At the r²SCAN+U and HSE06 level, melilite CoSr2Si2O7 shows an elastic modulus c11 of 155 GPa, an elastic modulus c12 of 83.3 GPa, an elastic modulus c13 of 61.6 GPa, an elastic modulus c33 of 149 GPa, an elastic modulus c44 of 40.6 GPa and an elastic modulus c66 of 51.6 GPa.
At the r²SCAN+rVV10 level, RuAl (110) on quartz-structured SiO2 (0001) (remark: this method failed its lab check) shows a separation work of 0.32 J/m², a work of adhesion Wad (at most 2γ_metal) of 0.32 J/m² and a wetting angle θ of 152 °.
According to r²SCAN+U+rVV10, PdMn2I6 (P-31m, no. 162) has an energy above the convex hull of 39 meV/atom, a crystallographic density Dx of 5.48 g/cm^3 and an E_form (SOC) of -0.600 eV atom⁻¹.
According to r²SCAN+D3(BJ)-ATM, SnHg2CdTe4 (I-4, no. 82) has an average volume per atom of 37.6 Å³ per atom.
At the DFT (r2SCAN) level, Au3La6N (P2_1/c, no. 14) shows an average volume per atom of 28.9 Å³ per atom.
According to r²SCAN+rVV10, YLaCa2Se4 (P2/m, no. 10) has an elastic modulus c46 of 21.7 GPa.
According to r²SCAN+rVV10, SnHgAg2Te4 (I-42m, no. 121) has a heat of formation of -0.14 eV atom⁻¹.
At the DFT (r2SCAN) level, Fe3ErN4 (Amm2, no. 38) shows a heat of formation of -0.55 eV atom⁻¹.
At the r²SCAN+U level, Ra2Cu2Cm2Ti2O11 (P4/mmm, no. 123) shows a nearest-neighbour Ti–O distance of 1.85 Å, a nearest-neighbour Cu–O distance of 1.97 Å, a dNN(Cm–O) of 2.47 Å and a nearest-neighbour Ra–O distance of 2.81 Å.
According to DFT (r2SCAN), VCsN2 (Fd-3m, no. 227) has an energy above the convex hull of 0.0 meV/atom, a cohesive energy (E_coh) of 4.70 eV atom⁻¹ and a crystallographic density Dx of 4.89 g/cm^3.
According to r²SCAN+rVV10, YBaTe2F (P4/mmm, no. 123) has an energy above the convex hull of 82 meV/atom, a cohesive energy (E_coh) of 5.05 eV atom⁻¹, a crystallographic density Dx of 5.29 g/cm^3 and an E_form (SOC) of -2.550 eV atom⁻¹.
According to DFT (r2SCAN), Cr8Fe2NiCuS16 (R3m, no. 160) has an energy above the convex hull of 0.0 meV/atom, a cohesive energy (E_coh) of 4.25 eV atom⁻¹ and a crystallographic density Dx of 3.98 g/cm^3.
According to DFT (r2SCAN), Ca4GdO10B3 (Cm, no. 8) has a T_MFA of 7.8 K, a Weiss constant θ of -7.8 K, a total magnon bandwidth W_mag of 0.58 meV and a speed of the fastest magnons of 0.31 km/s.
At the HSE06 + SOC level, holes in S (P3221) shows a Seebeck coefficient S at T = 300 K and doping concentration 1e+18 cm⁻³ of 596 uV/K, a Seebeck coefficient S at T = 300 K and doping concentration 1e+19 cm⁻³ of 400 uV/K, a Seebeck coefficient S at T = 300 K and doping concentration 1e+20 cm⁻³ of 222 uV/K and a Seebeck coefficient S at T = 300 K and doping concentration 1e+21 cm⁻³ of 94 uV/K.
According to r²SCAN+rVV10, Ta3Te4Se2 (C2/m, no. 12) has a 4p orbital population per Se atom (occupied states) of 4.3 and a mean energy of the filled selenium 4p states measured from the Fermi level of -3.82 eV.
According to r²SCAN+U, Fe4Cu3LaO12 (Im-3, no. 204) has a m*_DOS (electrons) of 29 mₑ, an effective density of states in the conduction band at 300 K of 3.9e+21 cm⁻³, a CB1–CB2 separation within the CBM spin channel of 0.00 eV, an effective mass of a hole (m*h) of 2.2 mₑ, a mdh* of 5.3 mₑ and a Nv at 300 K of 3.1e+20 cm⁻³.